DFT results

Task: estimate the GGA-PBE result for Zn$_{3}$MgSi$_{4}$N$_{8}$ in #1.
Answer: unit cell volume 170.1 Å³ and number of formula units Z 1

Q: What does SevenNet-l3i5 (machine-learned potential) give for Ga$_{2}$CO in #156?
A: The unit cell volume (Z = 1) is 51.28 Å³.

Q: What does SevenNet-l3i5 (machine-learned potential) give for AlTlH$_{4}$ in #123?
A: The unit cell volume is 76.38 Å³, the number of formula units Z is 1 and the volume per atom is 12.73 Å³.

Q: What does BLYP give for Sn$_{2}$ZnNa$_{2}$S$_{6}$ in #43?
A: The conventional cell volume (88 atoms) is 2510 Å³ and the volume per atom is 28.52 Å³.

Q: What does GGA-PBEsol give for NbVZrN$_{3}$ in #156?
A: The volume of the conventional unit cell is 61.36 Å³ and the number of atoms in the cell is 6.

Q: What does r2SCAN+rVV10 give for La$_{4}$O$_{10}$ in #12?
A: The unit-cell volume (Z = 2) is 415.8 Å³ and the volume per atom is 14.85 Å³.

Task: estimate the PBE+D3 result for L21 AlNbNi$_{2}$.
Answer: volume of the conventional unit cell (16 atoms) 208.2 Å³

Q: What does r2SCAN meta-GGA give for Ta$_{3}$C$_{4}$ in #71 (remark: doubtful: the cell's symmetry or starting geometry may have kept it from a lower structure)?
A: The cell volume V is 146.0 Å³ and the number of atoms in the cell is 14.

Task: estimate the optB88-vdW result for YMg$_{2}$ in #139.
Answer: unit cell volume 153.8 Å³ and number of formula units Z 2

Task: estimate the r2SCAN meta-GGA result for ThNd$_{2}$Si$_{4}$ in #71.
Answer: cell volume (14 atoms) 314.4 Å³

Task: estimate the r2SCAN meta-GGA result for Cd$_{4}$SeS$_{3}$ in #215.
Answer: unit cell volume (8 atoms) 209.4 Å³

Task: estimate the r2SCAN+rVV10 result for Nb$_{4}$TaSe$_{2}$S$_{2}$ in #12.
Answer: conventional cell volume 320.6 Å³, number of formula units Z 2 and volume per atom 17.81 Å³